DFT (r2SCAN) predicts that Ga2Cu2Mn4N (P4/mmm) has a magnetic moment of 0.00 μB/formula unit.
DFT (r2SCAN) gives Os2Ra3NaO9 (P-3m1) a total spin moment per formula unit of 0.00 μB.
hybrid DFT (HSE06) predicts that NdInOSe2 (P4/nmm) (remark: another spin order may be lower) has a net magnetic moment of 3.0 μB per formula unit.
SCAN+rVV10 gives VWS3Te (P3m1) (remark: another spin order may be lower) a magnetic moment of 0.92 μB per formula unit.
DFT (LDA) predicts that Cu3Ti2 (P4/nmm) has a total spin moment per formula unit of 0.00 μB.
DFT (r2SCAN) predicts that ZrScN2 (P4/nmm) has a total spin moment per formula unit of 0.00 μB.
PW91+U predicts that Cr2MnS4 (C2/m) (remark: other calculations of this phase find no net moment) has a magnetic moment of 1.00 μB per formula unit.
DFT (r2SCAN) gives InMg2Li (Fm-3m) a magnetic moment per formula unit of 0.00 μB.
r2SCAN+rVV10 gives RuWO5 (Pnna) a total magnetization per formula unit of 0.00 Bohr magnetons.
DFT (r2SCAN) gives MnPtSb (F-43m) a magnetic moment per formula unit of 4.15 μB.
optB88-vdW gives Ba2CuTeO6 (C2/m) (remark: in its own antiferromagnetic order) a net moment of 0.00 μB/formula unit.
DFT (r2SCAN) gives Mn6Ge2N (P-4m2) a magnetic moment of 0.00 μB/formula unit.